Within r2SCAN+U, Mn₂P₄O₁₃ (P2₁/c) is found to have an E above hull of 10 meV atom⁻¹ and a mass per unit volume of 3.13 g/cm^3. AlKRb₂H₆ (Fm-3m) was studied in DFT (r2SCAN), where its E above hull equals 0.0 meV atom⁻¹, its atomization energy per atom equals 2.32 eV per atom and its mass per unit volume equals 2.52 g/cm^3. C₁₅H₉BrCl₂O (P2₁) was studied in r2SCAN+rVV10, where its E above hull equals 240 meV atom⁻¹, its atomization energy per atom equals 5.17 eV per atom and its mass per unit volume equals 1.79 g/cm^3. Within r2SCAN+rVV10, Sn₃Ag₂Se₄ (C2/m) is found to have an E above hull of 73 meV atom⁻¹, an atomization energy per atom of 3.36 eV per atom, a mass per unit volume of 6.64 g/cm^3 and a formation enthalpy with spin-orbit coupling of -0.289 eV per atom. Within r2SCAN+U, CoBi₃O₇ (Ama2) is found to have an E above hull of 86 meV atom⁻¹, a mass per unit volume of 9.14 g/cm^3 and a formation enthalpy with spin-orbit coupling of -1.037 eV per atom. Within r2SCAN+rVV10, SrNaRbBr₄ (P2₁/m) is found to have an E above hull of 93 meV atom⁻¹, an atomization energy per atom of 3.45 eV per atom and a mass per unit volume of 3.45 g/cm^3. Within r2SCAN+rVV10, HgAg₂GeTe₂S₂ (C2) is found to have an E above hull of 47 meV atom⁻¹, an atomization energy per atom of 2.96 eV per atom, a mass per unit volume of 6.34 g/cm^3 and a formation enthalpy with spin-orbit coupling of -0.173 eV per atom. Y₃K₄SbSe₈ (R-3m) was studied in r2SCAN+rVV10, where its E above hull equals 5 meV atom⁻¹, its atomization energy per atom equals 4.31 eV per atom, its mass per unit volume equals 4.27 g/cm^3 and its formation enthalpy with spin-orbit coupling equals -1.740 eV per atom.